## DyKS2 (R-3m, No. 166), point defect V_{Dy}, at the allowed chemical potentials that minimize its formation energy
r2SCAN+rVV10 with HSE06 band edges results
remark: further charges may be stable
formation energy (E_F = E_g/2): 2.64 eV

## GeInS3 (C2/m, No. 12), T/K = 600
r2SCAN+rVV10 results
κ_L along b: 2.7 W/(m·K)

## BFO (Cm, No. 8)
r2SCAN and r2SCAN+rVV10 results
remark: signs depend on the cell's orientation
Pockels coefficient r13: -0.41 pm/V
Pockels coefficient r11: -0.35 pm/V
Pockels coefficient r51: -0.13 pm/V
Pockels coefficient r33: 0.01 pm/V

## Ca0.25Y0.75PtGe2 (Immm, No. 71), randomly substituted solid solution
r²SCAN results
heat of mixing: -3.6 meV atom⁻¹
interaction parameter Ω: -0.077 eV per shared site
density: 8.92 g/cc
relative volume deviation from Vegard's law: 0.0 %

## MnP2RhSr (I-4m2, No. 119)
r²SCAN results
worst-axis resistivity scaling figure of merit ρ_0 × λ: 56.4 ×10⁻¹⁶ Ω m²

## GeMg4O8Si (P3m1, No. 156)
rigid-ion Morse (force field) results
cell volume per atom: 11.1 Å³/atom

## WO3 (Pbcn), O 1s core level, reference: IrO2, in space group 136
r²SCAN results
electron binding energy with the valence band edge E_v taken as zero: 528.18 eV
chemical shift of the core level: -1.82 eV
initial-state core-level shift: -2.98 eV
screening contribution to the core-level shift: 1.16 eV

## BiSnTe3 (P2_1/m, No. 11)
r2SCAN+rVV10 results
cell volume per atom: 33.3 Å³/atom

## B1 CTi
RPBE results
ΔE_f: -0.78 eV per atom
experimental value: formation enthalpy -185 kJ/mol (NaCl type, 298 K)

## CuO2Zr4 (Cmcm, No. 63)
r²SCAN results
imaginary dielectric function ε_2 (interband only) at 3 eV: 13
imaginary dielectric function ε_2 (interband only) at 5 eV: 8.1

## FOY (Pbca, No. 61)
r²SCAN results
ion-clamped dielectric constant: 3.27
lattice contribution to the permittivity ε_latt: 9.78
refractive index: 1.81
birefringence: 0.039
reflectivity below the band gap: 0.083
electronic polarisability: 4.05 Å³ per formula unit
experimental value: FOY (orthorhombic): refractive index 1.76 (at 589 nm)

## Ag6S2Se (C2/m, No. 12)
r²SCAN results
hole effective mass along the b axis: 0.22 m_e
effective mass of holes at 6° to the a-axis: 1.8 m_e
m_h* (6° from c*): 14 m_e

## Al2MgZr2 (P4/mbm, No. 127)
r²SCAN results
unscreened Drude ħω_p: 2.02 eV
smallest principal value of unscreened ħω_p: 1.94 eV
lowest plasmon energy ħω_pl: 15.06 eV
plasmonic figure of merit −ε′/ε″ at 633 nm: 0.12
opaque-surface solar absorptance α_sol: 44 %
daylight transmission at 10 nm thickness: 26 %

## Ru3Sc7 (C2/m, No. 12)
r²SCAN results
electron count per formula unit in the interstitial region: 0.50

## CaZnIn5 (P4/mmm)
GGA-PBEsol results
C33: 71.96 GPa
C44: 12.47 GPa
Poisson's ratio ν_H in the Hill approximation: 0.352
polycrystalline longitudinal sound velocity: 3.136 km s⁻¹
polycrystalline shear wave velocity: 1.497 km s⁻¹
θ_D from elastic constants: 173.0 K

## Cd3SSnTe3 (Pm, No. 6)
r²SCAN results
electronic DOS in a window of about ±0.2 eV centered on the Fermi energy: 0.158 states/eV per atom
modulus of rigidity (Hill average): 13.13 GPa
E_VRH: 34.94 GPa
Poisson's ratio ν_H in the Hill approximation: 0.331
polycrystalline longitudinal sound velocity: 2.828 km s⁻¹
polycrystalline shear wave velocity: 1.423 km s⁻¹

## CrFeMn2Ti2 (C2/m, No. 12), keeping the Zr2CrMn2Fe lattice
GGA-PBEsol results
remark: doubtful
lowest ω_opt(Γ) (< 0 if imaginary): 162.3 1/cm

## RhGeSbO6 (P-31c)
r²SCAN results
mean Bader charge on rhodium atoms: 1.51 e
mean Bader charge on germanium atoms: 2.53 e
mean Bader charge on antimony atoms: 3.06 e
mean Bader charge on oxygen atoms: -1.18 e

## amorphous Fe0.6Co0.29Nb0.11
r²SCAN results
remark: a learned potential made the glass; some cells are partly ordered
density: 8.17 g/cc

## B2 CoFe, (100) surface, Co-terminated, with Fe beneath
r²SCAN results
E_vac − E_F: 4.01 eV

## Ba2MnO6Ta (I4/mmm, No. 139), T/K = 300
r2SCAN+U results
median phonon MFP for thermal transport: 28 nm
median group velocity v_g of the heat carriers: 3.0 km s⁻¹
median τ_ph (heat carriers): 10 ps

## Hf4CuAl (P4/mmm), on the lattice of Ti4CuAl
r²SCAN results
mean NN distance: 2.715 angstrom
avg. NN distance at the Hf site (12 neighbors): 2.857 angstrom

## Ca2CdIrN (P4/mmm, No. 123)
r²SCAN results
worst-axis resistivity scaling figure of merit ρ_0 × λ: 22.8 ×10⁻¹⁶ Ω m²

## ordered Cd0.6Hg0.4Se (R3m, No. 160), under biaxial strain of -0.5% in the (10-10) plane
GGA-PBEsol results
cell volume per atom: 28.3 Å³/atom